compound, space group, system, theory, result
RhSbS3, "Pnma, no. 62", 121Sb Mössbauer effect, r2SCAN, δ(Sb) relative to InSb -5.41 mm/s; eQV_zz(Sb) 10.84 mm/s; main component V_zz of the EFG tensor at Sb -24.7 ×10²¹ V/m²; asymmetry parameter η of the Sb EFG tensor 0.14
Hf2RuPdSb2, "I-42d, no. 122", 121Sb Mössbauer effect, r2SCAN, δ(Sb) relative to InSb 2.62 mm/s; eQV_zz(Sb) 2.71 mm/s; main component V_zz of the EFG tensor at Sb -6.19 ×10²¹ V/m²; asymmetry parameter η of the Sb EFG tensor 0.83
CsSb(AsO4)2, P-3, 121Sb Mössbauer spectrum, r2SCAN, δ(Sb) relative to InSb 8.79 mm/s; eQV_zz(Sb) 0.41 mm/s; main component V_zz of the EFG tensor at Sb -0.93 ×10²¹ V/m²; asymmetry parameter η of the Sb EFG tensor 0.00
Tm3Sb, "P42/n, no. 86", 121Sb Mössbauer effect, r2SCAN+rVV10, δ(Sb) relative to InSb 2.00 mm/s; eQV_zz(Sb) 1.23 mm/s; main component V_zz of the EFG tensor at Sb -2.80 ×10²¹ V/m²; asymmetry parameter η of the Sb EFG tensor 0.30
Y4SbAs2Se, "P2/m, no. 10", 121Sb Mössbauer effect, r2SCAN+rVV10, δ(Sb) relative to InSb 1.59 mm/s; eQV_zz(Sb) -0.51 mm/s; main component V_zz of the EFG tensor at Sb 1.17 ×10²¹ V/m²; asymmetry parameter η of the Sb EFG tensor 0.08
La3Bi2Sb, Immm, 121Sb Mössbauer spectrum, r2SCAN+rVV10, δ(Sb) relative to InSb 1.08 mm/s; eQV_zz(Sb) -0.29 mm/s; main component V_zz of the EFG tensor at Sb 0.66 ×10²¹ V/m²; asymmetry parameter η of the Sb EFG tensor 0.43
SbSiTe3, "R-3, no. 148", 121Sb Mössbauer effect, r2SCAN+rVV10, δ(Sb) relative to InSb -7.09 mm/s; eQV_zz(Sb) -1.91 mm/s; main component V_zz of the EFG tensor at Sb 4.37 ×10²¹ V/m²; asymmetry parameter η of the Sb EFG tensor 0.00
ZrNbSb, "Pnma, no. 62", 121Sb Mössbauer effect, r2SCAN, δ(Sb) relative to InSb 2.56 mm/s; eQV_zz(Sb) -1.97 mm/s; main component V_zz of the EFG tensor at Sb 4.49 ×10²¹ V/m²; asymmetry parameter η of the Sb EFG tensor 0.32
Y3CSb, "Cmcm, no. 63", 121Sb Mössbauer effect, r2SCAN, δ(Sb) relative to InSb 1.61 mm/s; eQV_zz(Sb) 4.01 mm/s; main component V_zz of the EFG tensor at Sb -9.14 ×10²¹ V/m²; asymmetry parameter η of the Sb EFG tensor 0.27
MgRhSb, "Pnma, no. 62", 121Sb Mössbauer effect, r2SCAN, δ(Sb) relative to InSb 1.82 mm/s; eQV_zz(Sb) -4.11 mm/s; main component V_zz of the EFG tensor at Sb 9.38 ×10²¹ V/m²; asymmetry parameter η of the Sb EFG tensor 0.43
Zr6TiSb2, "P-62m, no. 189", 121Sb Mössbauer effect, r2SCAN, δ(Sb) relative to InSb 2.12 mm/s; eQV_zz(Sb) -1.28 mm/s; main component V_zz of the EFG tensor at Sb 2.92 ×10²¹ V/m²; asymmetry parameter η of the Sb EFG tensor 0.00
Ce5Sb3, "P63/mcm, no. 193", 121Sb Mössbauer effect, r2SCAN+rVV10, δ(Sb) relative to InSb 1.33 mm/s
Sc5In2Sb, I4/mcm, 121Sb Mössbauer spectrum, r2SCAN, δ(Sb) relative to InSb 1.74 mm/s; eQV_zz(Sb) 0.55 mm/s; main component V_zz of the EFG tensor at Sb -1.26 ×10²¹ V/m²; asymmetry parameter η of the Sb EFG tensor 0.00
Pd9CuSb2, "P4/mmm, no. 123", 121Sb Mössbauer effect, r2SCAN, δ(Sb) relative to InSb 0.57 mm/s; eQV_zz(Sb) 0.72 mm/s; main component V_zz of the EFG tensor at Sb -1.64 ×10²¹ V/m²; asymmetry parameter η of the Sb EFG tensor 0.00
Y6Bi3SbSe2, "C2/m, no. 12", 121Sb Mössbauer effect, r2SCAN+rVV10, δ(Sb) relative to InSb 1.66 mm/s; eQV_zz(Sb) 1.37 mm/s; main component V_zz of the EFG tensor at Sb -3.12 ×10²¹ V/m²; asymmetry parameter η of the Sb EFG tensor 0.15
Mg3Sb, "Pm-3m, no. 221", 121Sb Mössbauer effect, r2SCAN, δ(Sb) relative to InSb -0.05 mm/s; eQV_zz(Sb) 0.00 mm/s
LaPd2SbAs, P4/nmm, 121Sb Mössbauer spectrum, r2SCAN, δ(Sb) relative to InSb 1.72 mm/s; eQV_zz(Sb) -1.33 mm/s; main component V_zz of the EFG tensor at Sb 3.03 ×10²¹ V/m²; asymmetry parameter η of the Sb EFG tensor 0.00
HgSbF6, "P42/mcm, no. 132", 121Sb Mössbauer effect, r2SCAN, δ(Sb) relative to InSb 9.30 mm/s; eQV_zz(Sb) -0.55 mm/s; main component V_zz of the EFG tensor at Sb 1.26 ×10²¹ V/m²; asymmetry parameter η of the Sb EFG tensor 0.15
Sc4Sb3, "I-43d, no. 220", 121Sb Mössbauer effect, r2SCAN, δ(Sb) relative to InSb 1.61 mm/s; eQV_zz(Sb) -2.09 mm/s; main component V_zz of the EFG tensor at Sb 4.76 ×10²¹ V/m²; asymmetry parameter η of the Sb EFG tensor 0.00
LaNiRhSbAs, "P4/nmm, no. 129", 121Sb Mössbauer effect, r2SCAN, δ(Sb) relative to InSb 2.10 mm/s; eQV_zz(Sb) 0.17 mm/s; main component V_zz of the EFG tensor at Sb -0.38 ×10²¹ V/m²; asymmetry parameter η of the Sb EFG tensor 0.00
Sr2GaSbO6, "P21/c, no. 14", 121Sb Mössbauer effect, r2SCAN, δ(Sb) relative to InSb 8.60 mm/s; eQV_zz(Sb) -0.17 mm/s; main component V_zz of the EFG tensor at Sb 0.39 ×10²¹ V/m²; asymmetry parameter η of the Sb EFG tensor 0.51
NaSr2SbBr8, "P2/m, no. 10", 121Sb Mössbauer effect, r2SCAN+rVV10, δ(Sb) relative to InSb -9.82 mm/s; eQV_zz(Sb) -2.65 mm/s; main component V_zz of the EFG tensor at Sb 6.04 ×10²¹ V/m²; asymmetry parameter η of the Sb EFG tensor 0.02
La10Ge3Sb3, "P-62m, no. 189", 121Sb Mössbauer effect, r2SCAN, δ(Sb) relative to InSb 1.28 mm/s; eQV_zz(Sb) -2.82 mm/s; main component V_zz of the EFG tensor at Sb 6.42 ×10²¹ V/m²; asymmetry parameter η of the Sb EFG tensor 0.31